Calculated properties

With DFT-r2SCAN, we obtain for NiCuAs$_{6}$ (space group C2/m) a formation energy relative to the convex hull of 44 meV atom⁻¹, a cohesive energy (E$_{coh}$) of 3.29 eV atom⁻¹, a N(E$_{F}$) of 0.48 per eV per atom, an unrenormalised electronic heat capacity coefficient of 9.04 mJ/(mol K²) and a D$_{calc}$ of 6.29 g cm⁻³. Calculations on La$_{4}$RhCu$_{3}$ (space group Pmm2) with DFT-r2SCAN yield a formation energy relative to the convex hull of 33 meV atom⁻¹, a cohesive energy (E$_{coh}$) of 4.42 eV atom⁻¹, a N(E$_{F}$) of 0.80 per eV per atom, an unrenormalised electronic heat capacity coefficient of 15.12 mJ/(mol K²) and a D$_{calc}$ of 7.12 g cm⁻³. Calculations on Zr$_{2}$CuAuGa$_{2}$ (space group P3m1) with DFT-r2SCAN yield a formation energy relative to the convex hull of 7 meV atom⁻¹, a cohesive energy (E$_{coh}$) of 4.65 eV atom⁻¹, a N(E$_{F}$) of 0.27 per eV per atom, an unrenormalised electronic heat capacity coefficient of 3.84 mJ/(mol K²), a D$_{calc}$ of 9.17 g cm⁻³ and a spin-orbit-corrected formation energy per atom of -0.608 eV atom⁻¹. Calculations on Sc$_{2}$Co$_{3}$Ga$_{5}$ (space group Ibam) with DFT-r2SCAN yield a formation energy relative to the convex hull of 47 meV atom⁻¹, a cohesive energy (E$_{coh}$) of 4.06 eV atom⁻¹, a N(E$_{F}$) of 0.35 per eV per atom, an unrenormalised electronic heat capacity coefficient of 8.2 mJ/(mol K²) and a D$_{calc}$ of 6.84 g cm⁻³. Calculations on Sc2Ir (space group Fd-3m) with DFT-r2SCAN yield a formation energy relative to the convex hull of 49 meV atom⁻¹, a cohesive energy (E$_{coh}$) of 5.86 eV atom⁻¹, a N(E$_{F}$) of 1.08 per eV per atom, an unrenormalised electronic heat capacity coefficient of 7.62 mJ/(mol K²), a D$_{calc}$ of 8.11 g cm⁻³ and a spin-orbit-corrected formation energy per atom of -0.792 eV atom⁻¹. Calculations on SrAlP (space group Pnma) with DFT-r2SCAN yield a formation energy relative to the convex hull of 57 meV atom⁻¹, a cohesive energy (E$_{coh}$) of 3.86 eV atom⁻¹, a N(E$_{F}$) of 0.05 per eV per atom, an unrenormalised electronic heat capacity coefficient of 0.36 mJ/(mol K²) and a D$_{calc}$ of 3.27 g cm⁻³. With DFT-r2SCAN, we obtain for Ag$_{5}$In$_{2}$O$_{6}$ (space group P-31m) a formation energy relative to the convex hull of 26 meV atom⁻¹, a cohesive energy (E$_{coh}$) of 3.58 eV atom⁻¹, a N(E$_{F}$) of 0.45 per eV per atom, an unrenormalised electronic heat capacity coefficient of 13.9 mJ/(mol K²) and a D$_{calc}$ of 7.82 g cm⁻³. With DFT-r2SCAN, we obtain for Sc$_{4}$ZrAl$_{2}$ (space group R-3m) a formation energy relative to the convex hull of 79 meV atom⁻¹, a cohesive energy (E$_{coh}$) of 4.40 eV atom⁻¹, a N(E$_{F}$) of 0.89 per eV per atom, an unrenormalised electronic heat capacity coefficient of 14.77 mJ/(mol K²) and a D$_{calc}$ of 3.56 g cm⁻³.